First-principles data

## orthorhombic AlBe₃PSe₃ (Pmc2₁, no. 26)
DD-RSH-CAM with spin-orbit coupling results
computed difference between the lowest direct and fundamental band gaps (E_dir − Eg) in DD-RSH-CAM: 0.05 eV

## rhombohedral CuBa₂O₂Br (R3̄m, no. 166)
DD-RSH-CAM with spin-orbit coupling results
computed difference between the lowest direct and fundamental band gaps (E_dir − Eg) in DD-RSH-CAM: 0.06 eV

## monoclinic WSrBa₂O₆ (C2/m, no. 12)
DD-RSH-CAM with spin-orbit coupling results
computed difference between the lowest direct and fundamental band gaps (E_dir − Eg) in DD-RSH-CAM: 0.12 eV

## tetragonal BeZnO₂ (I4̄2d, no. 122)
DD-RSH-CAM with spin-orbit coupling results
computed difference between the lowest direct and fundamental band gaps (E_dir − Eg) in DD-RSH-CAM: 0.00 eV

## ilmenite-type zinc metasilicate
DD-RSH-CAM with spin-orbit coupling results
computed difference between the lowest direct and fundamental band gaps (E_dir − Eg) in DD-RSH-CAM: 0.20 eV

## orthorhombic ordered Mg₀.₇₅Cd₀.₂₅S (Cmmm, no. 65)
DD-RSH-CAM with spin-orbit coupling results
computed difference between the lowest direct and fundamental band gaps (E_dir − Eg) in DD-RSH-CAM: 0.10 eV

## orthorhombic ordered Ge₀.₇₅Si₀.₂₅ (Pmc2₁, no. 26)
DD-RSH-CAM with spin-orbit coupling results
computed difference between the lowest direct and fundamental band gaps (E_dir − Eg) in DD-RSH-CAM: 0.03 eV

## orthorhombic Ag₂SiS₃ (Cmc2₁, no. 36)
DD-RSH-CAM with spin-orbit coupling results
computed difference between the lowest direct and fundamental band gaps (E_dir − Eg) in DD-RSH-CAM: 0.46 eV

## cubic Al₅CuSe₈ (F4̄3m, no. 216)
DD-RSH-CAM with spin-orbit coupling results
computed difference between the lowest direct and fundamental band gaps (E_dir − Eg) in DD-RSH-CAM: 0.00 eV

## tetragonal BeZnBPN₄ (I4̄, no. 82)
DD-RSH-CAM with spin-orbit coupling results
computed difference between the lowest direct and fundamental band gaps (E_dir − Eg) in DD-RSH-CAM: 0.16 eV

## monoclinic Ca₃N₂ (tricalcium dinitride) (C2/m, no. 12)
DD-RSH-CAM results
computed difference between the lowest direct and fundamental band gaps (E_dir − Eg) in DD-RSH-CAM: 0.16 eV